First-principles data

We ran r²SCAN+rVV10 on Co3Ni2Ge2Si3 (space group Cmmm) (remark: another spin order may be lower) and found that its net magnetic moment per formula unit is 2.61 μB.

When intermetallic TaOsIr (space group #63) is calculated with r2SCAN, the net magnetic moment is 0.00 μB per formula unit.

When Ag(PF<sub>6</sub>)<sub>2</sub> (space group #2) is calculated with r²SCAN+rVV10, the total spin moment is 1.00 μB/formula unit.

We ran r2SCAN on Ta5Ru3 (space group Im-3m) and found that its total magnetic moment per formula unit is 0.00 μB.

When MnGaB (manganese gallium boride) (space group #139) is calculated with r2SCAN, the magnetic moment is 0.00 μB/formula unit.

We ran r2SCAN on CaTi3VSiN3 (space group Cmcm) and found that its magnetic moment is 0.00 μB per formula unit.

When chrysoberyl (BeAl<sub>2</sub>O<sub>4</sub>) is calculated with r2SCAN, the net moment is 0.00 μB per formula unit.

We ran r2SCAN on Hf<sub>4</sub>S (hafnium sulfide) (space group #13) and found that its total magnetic moment is 0.00 μB per formula unit.

When NbMnCo<sub>3</sub>Si (niobium manganese cobalt silicide) (space group #160) is calculated with r2SCAN, the total spin moment per formula unit is 6.76 μB.

We ran r2SCAN on Fe<sub>4</sub>CoPt<sub>3</sub>B<sub>4</sub> (iron cobalt platinum boride) (space group #38) (remark: another spin order may be lower) and found that its magnetic moment per formula unit is 12.02 μB.

We ran r²SCAN+rVV10 on RbInBr<sub>2</sub> (rubidium indium bromide) (space group #166) and found that its total spin moment is 0.00 μB/formula unit.

When Fe3Pt (space group P2/m) is calculated with PBEsol (remark: another spin order may be lower), the total magnetic moment is 8.46 μB/formula unit.

We ran r²SCAN+rVV10 on RbHgScSe<sub>3</sub> (rubidium mercury scandium selenide) (space group #63) and found that its magnetic moment is 0.00 μB per formula unit.

When Rb<sub>2</sub>PbF<sub>6</sub> (rubidium lead fluoride) (space group #164) is calculated with r²SCAN0, the net moment per formula unit is 0.00 μB.

When Pd2Se (space group Pnma) is calculated with r²SCAN+rVV10, the net magnetic moment per formula unit is 0.00 μB.

When intermetallic MnCoAl (space group #107) is calculated with LDA (VWN), the magnetic moment per formula unit is 2.60 μB.